Simulation summary

We ran r²SCAN on tetragonal IrOsGdSi2 (space group I-4m2, No. 119) and found that its N(E_F) is 0.31 per eV per atom.
When arsenic at an interstitial site (As_i) in 2H-WSe2 is calculated with HSE, the E_rel (e⁻ capture at q = 0) is 0.03 eV, the emission maximum assuming radiative electron capture by a center of charge 0 is 0.99 eV and the PL FWHM (300 K, electron capture, initial charge 0) is 0.09 eV.
We ran r2SCAN + spin-orbit coupling on orthorhombic CdBa2P2 (space group Cmc21, No. 36) and found that its band gap E_g including spin-orbit coupling (r2SCAN) is 1.08 eV.
When trigonal CsK2ScP2O8 (space group P-3m1, No. 164) is calculated with r²SCAN, the rms atomic displacement of cesium per Cartesian direction at 0 K is 0.044 Å, the rms atomic displacement of potassium per Cartesian direction at 0 K is 0.061 Å, the rms atomic displacement of scandium per Cartesian direction at 0 K is 0.041 Å, the rms atomic displacement of phosphorus per Cartesian direction at 0 K is 0.040 Å and the rms atomic displacement of oxygen per Cartesian direction at 0 K is 0.065 Å.
When high-temperature clinoenstatite (MgSiO3) (space group C2/c) is calculated with r²SCAN, the Si-site V_zz is -4.03 ×10²¹ V/m² and the EFG asymmetry parameter η at the Si site is 0.40.
When a-Hf28Y7.4O59.4N5.2 is calculated with r2SCAN+rVV10 (remark: a learned potential made the glass), the density is 8.70 g/cc.
When monoclinic BiY6Sb2Se3 (space group C2/m, No. 12) is calculated with r2SCAN+rVV10, the plasma frequency ω_p is 3.90 eV, the RMS Fermi velocity is 6.37 ×10⁵ m/s, the electrical resistivity times electron MFP is 21.4 ×10⁻¹⁶ Ω m², the ω_p,min is 3.71 eV, the maximum plasma frequency is 4.17 eV and the figure of merit ρλ along the optimal transport axis is 19.2 ×10⁻¹⁶ Ω m².
When the fluorine–magnesium complex (F_i–Mg_In) in bixbyite In2O3 (space group Ia-3, No. 206) is calculated with HSE (remark: Mg_In–F_i can rearrange into a lower defect; F_i can rearrange into a lower defect), the binding energy of the complex for Fermi level in the middle of the gap (isolated defects minus complex) is 0.08 eV and the binding energy of the complex for Fermi level at the conduction band minimum (isolated defects minus complex) is -0.30 eV.
When ZrMnZn11 (space group C2/m) is calculated with r²SCAN, the mean atomic volume is 14.7 Å3/atom.
We ran r2SCAN+rVV10 on 1T-HfSe2 (space group P-3m1, No. 164) and found that its exfoliation energy per unit area is 18.7 meV/Å².
When rhombohedral NpBi3Rb3S8 (space group R-3m, No. 166) is calculated with r2SCAN+rVV10, the mean Bader effective charge Q_B of Rb is 0.81 e, the mean Bader effective charge Q_B of Bi is 1.39 e, the mean Bader effective charge Q_B of Np is 2.02 e and the mean Bader effective charge Q_B of S is -1.08 e.
When monoclinic ZnPdCa (space group C2/m, No. 12) is calculated with r²SCAN, the maximum ρλ over the transport axes is 20.2 ×10⁻¹⁶ Ω m².
When monoclinic Hf2SrF10 (space group C2/c, No. 15) is calculated with r²SCAN, the electronic dielectric constant is 2.24, the ionic dielectric constant is 5.63, the optical refractive index is 1.50, the Δn is 0.013, the R (below E_g) is 0.039 and the electronic polarizability volume is 13.2 Å³ per formula unit.
We ran r2SCAN with HSE06 band edges on F on O's site in LuBiO3 (space group C2/c) (site 8f at 0.15 0.04 0.83, in the growth that favours it most) (remark: further charges may be stable) and found that its formation energy at the VBM for charge state +1 is -2.14 eV.
When monoclinic AuAgSb4 (space group P2/m, No. 10) is calculated with r2SCAN+rVV10, the maximum ρλ over the transport axes is 12.3 ×10⁻¹⁶ Ω m².
We ran r²SCAN on orthorhombic Zn3Cu2 (space group Fdd2, No. 43) and found that its Cu-site V_zz is -1.69 ×10²¹ V/m², its EFG asymmetry parameter η at the Cu site is 0.26, its Cu quadrupolar coupling magnitude is 9.01 MHz and its highest Cu NQR frequency is 4.56 MHz.
We ran r²SCAN on hexagonal ZnMg2O3 (space group P-6m2, No. 187) (-1% biaxial strain in the (0001) plane) and found that its strain energy per atom is 1.935 meV/atom and its mean in-plane stress σ_∥ (positive = tensile) is -2.784 GPa.
We ran r²SCAN on triclinic CaAsP2 (space group P-1, No. 2) (remark: may be too low, without LO-TO splitting) and found that its phonon cutoff frequency is 451 1/cm.
When rhombohedral Zn3Hg2Pb2Te7 (space group R3m, No. 160) is calculated with SOGGA, the conduction-band effective mass is 0.56 m₀.
When rhombohedral NiCr3O6H6Cl2 (space group R-3m, No. 166) is calculated with r2SCAN+U, the convex hull distance ΔE_hull is 59 meV/atom and the density is 3.18 g/cc.
When the (10-11) surface plane of rhombohedral PtAg2F6 (space group R-3, No. 148) (outermost layer F, subsurface Ag, from the bulk band edges) is calculated with r2SCAN+rVV10, the surface electron affinity is 4.43 eV.
We ran HSE on the (100) surface plane of orthorhombic ordered InP0.25As0.75 (space group Pmn21, No. 31) (4.3 Å film) and found that its valence band maximum below the vacuum level is 5.58 eV.
When CuBaTeF (P4/nmm) is measured, the band gap is 2.3 eV (298 K, bulk sample). When tetragonal CuBaTeF (space group P4/nmm, No. 129) is calculated with HSE, the calculated energy gap is 1.94 eV.
When tetragonal PdRhNi2 (space group P4/mmm, No. 123) is calculated with r2SCAN + spin-orbit coupling, the spin magnetization μ₀M is 0.71 T.
We ran r²SCAN on hexagonal Sc3SiN2 (space group P63/mmc, No. 194) and found that its magnetization M is 0.00 μB per atom.
We ran r2SCAN+rVV10 shifted to the HSE06 gap on monoclinic PdTeO3 (space group C2/m, No. 12) and found that its refractive index at 589 nm normal to the bc plane is 2.27, its n (E ∥ c, λ = 589 nm) is 2.37 and its index of refraction along b at a wavelength of 589 nm is 2.56.
When trigonal Mo2ZrSiC4 (space group P3m1, No. 156) (-1% biaxial strain in the (10-10) plane) is calculated with HSE, the calculated energy gap is 0.00 eV.
When tetragonal NiNa2KO2 (space group I4/mmm, No. 139) is calculated with r²SCAN, the shear modulus G is 11.2 GPa, the Young's modulus E is 31.0 GPa, the Poisson's ratio ν is 0.39, the density is 3.01 g/cc, the B is 45.2 GPa and the A_U is 3.9.
When Ag2SiS3 (space group Cc) is calculated with r²SCAN, the maximum longitudinal piezoelectric coefficient e_33* is 0.41 C/m², the longitudinal piezoelectric d constant maximised over direction is 13.3 pC/N, the largest shear component of the piezoelectric strain tensor is 31.8 pC/N, the largest longitudinal piezoelectric voltage constant is 149 mV m/N, the square of the maximum thickness-mode electromechanical coupling factor is 2.6 % and the maximum thickness-shear electromechanical coupling coefficient k² is 11.5 %.
When orthorhombic ordered Sr0.5Ca0.5Si (space group Amm2, No. 38) is calculated with r²SCAN, the plasma frequency ω_p is 2.47 eV, the RMS Fermi velocity is 4.41 ×10⁵ m/s, the electrical resistivity times electron MFP is 37.7 ×10⁻¹⁶ Ω m², the ω_p,min is 1.72 eV, the maximum plasma frequency is 3.04 eV and the figure of merit ρλ along the optimal transport axis is 27.1 ×10⁻¹⁶ Ω m².
When the junction between Si0.90625Sn0.09375 and Si0.625Ge0.375 on Si(001) is calculated with HSE06 + spin-orbit coupling, the CBO (Si0.625Ge0.375 − Si0.90625Sn0.09375) is 0.158 eV, the calculated bandgap of Si0.90625Sn0.09375 is 0.693 eV and the calculated bandgap of Si0.625Ge0.375 is 0.856 eV.
When Co substituting for Ga in rock-salt GaN (space group Fm-3m) (12.5% Co) is calculated with PBEsol+DMFT, the largest lasting magnetic moment of any d shell in the paramagnetic regime is 0.050 μB and the largest instantaneous d-shell moment m_inst is 1.129 μB.